MnPtNi2 (space group C2/m) by HSE03 (remark: another spin order may be lower) => magnetic moment 6.18 μB per formula unit
tetragonal LaPdIn5 (space group P4/mmm, tetragonal) by DFT-r2SCAN => total magnetic moment per formula unit 0.00 μB
rhombohedral Ag3ZrO6 (space group R-3, rhombohedral) by DFT-r2SCAN (remark: the magnetic order is undecided) => magnetic moment 0.51 μB per formula unit
tetragonal gallium nitride (space group P4_2/mnm, tetragonal) by DFT-HSE06 => total spin moment 0.00 μB/formula unit
orthorhombic lanthanum titanium oxynitride (space group I2_12_12_1, orthorhombic) by DFT-r2SCAN => net moment 0.00 μB per formula unit
CoSnCl4F2 (space group P-1) by DFT-PBEsol (remark: another spin order may be lower) => total magnetic moment 3.00 μB per formula unit
orthorhombic germanium telluride (space group Pmc2_1, orthorhombic) by r²SCAN+rVV10 => magnetic moment per formula unit 0.00 μB
tetragonal Th5Au2Bi (space group I4/mcm, tetragonal) by r²SCAN+rVV10 => magnetic moment 0.66 μB/formula unit
monoclinic iridium ditelluride (space group C2/m, monoclinic) by DFT-r2SCAN => net moment per formula unit 0.00 μB
monoclinic Li2BaSrBr6 (space group Pm, monoclinic) by BEEF-vdW => total spin moment 0.00 μB per formula unit
orthorhombic Nb3MoInB4 (space group Immm, orthorhombic) by r²SCAN+rVV10 => magnetic moment 0.00 μB per formula unit
tetragonal Sr2CoO3Br (space group P4/nmm, tetragonal) by DFT-PBE => net magnetic moment per formula unit 0.00 μB
monoclinic SrMo3O6(PO4)2 (space group P2_1/m, monoclinic) by r²SCAN+U => net magnetic moment 0.00 μB/formula unit
Zr2V2FeCo (space group P21/m) by DFT-r2SCAN => total spin moment per formula unit 0.00 μB
cubic LaTaTcO6 (space group F-43m, cubic) by r²SCANh => net moment 0.00 μB/formula unit
tetragonal Fe5Si2Ge (space group I4/mmm, tetragonal) by rMS-RPBEl (remark: another spin order may be lower) => magnetic moment per formula unit 4.0 μB
monoclinic SrCoCrF7 (space group C2, monoclinic) by PBE+U => total spin moment 0.00 μB/formula unit
triclinic CdIn3AsTe4 (space group P1, triclinic) by DFT-r2SCAN => total magnetic moment 0.00 μB per formula unit
cubic gadolinia by optB88-vdW => net moment 0.00 μB per formula unit
tetragonal Mn2CoGe (space group P4/mmm, tetragonal) by rVV10 => net magnetic moment per formula unit 5.20 μB
orthorhombic copper peroxide (space group Immm, orthorhombic) by DFT-PBEsol (remark: another spin order may be lower) => net moment 0.64 μB/formula unit
cubic boron arsenide by DFT-HSE06 => total spin moment per formula unit 0.00 μB
monoclinic Zr11Te8 (space group P2/m, monoclinic) by r²SCAN+rVV10 => magnetic moment per formula unit 0.00 μB
hexagonal SmPdP (space group P6_3/mmc, hexagonal) by DFT-r2SCAN (remark: 4f moments left out) => net moment 0.00 μB/formula unit